Simulation summary

| crystal | symmetry | theory | result |
|---|---|---|---|
| Ca3FeScSi3O12 | Ia-3 | r²SCAN+U | unit-cell volume 1797 Å³; number of atoms in the cell 160; volume per atom 11.23 Å³ |
| orthorhombic intermetallic CoFe | Amm2 | EAM (force field) | unit-cell volume (Z = 6) 136.3 Å³ |
| Ta3Ni2C3 | P4/nmm | DFT (r2SCAN) | unit cell volume 180.5 Å³; number of formula units Z 2; volume per atom 11.28 Å³ |
| Cu9Ga2Al | P4/mmm | DFT (r2SCAN) | volume of the conventional unit cell (12 atoms) 145.3 Å³; volume per atom 12.11 Å³ |
| orthorhombic intermetallic Ni$_{3}$Li$_{3}$Ga$_{2}$ | Pmmm | DFT (PBEsol) | cell volume V (8 atoms) 93.55 Å³; volume per atom 11.69 Å³ |
| monoclinic ordered Hf$_{0.5}$Zr$_{0.5}$Cl$_{4}$ | P2 | PET-OMat-S+D3(BJ) (machine-learned potential) | conventional cell volume 275.4 Å³; number of atoms in the cell 10; volume per atom 27.54 Å³ |
| cubic NaKGeF$_{6}$ | F-43m | DFT (PBE) | volume of the unit cell 568.8 Å³; number of atoms in the cell 36 |
| tetragonal niobium iridium antimonide (Nb$_{4}$Ir$_{5}$Sb$_{5}$) | I-4 | DFT (r2SCAN) | volume of the conventional unit cell (28 atoms) 590.0 Å³ |
| Ba5Ca6 | Immm | DFT (r2SCAN) | volume of the unit cell (22 atoms) 1206 Å³; volume per atom 54.84 Å³ |
| tetragonal intermetallic TiTaWAl | P4mm | BEEF-vdW | cell volume V (Z = 1) 66.51 Å³; volume per atom 16.63 Å³ |
| alpha-SnS | Pnma | DFT (r2SCAN) | volume of the conventional unit cell (Z = 4) 204.2 Å³ |
| monoclinic intermetallic Ni$_{2}$AuAg | P2/m | EAM (force field) | unit cell volume 57.49 Å³; number of atoms in the cell 4; volume per atom 14.37 Å³ |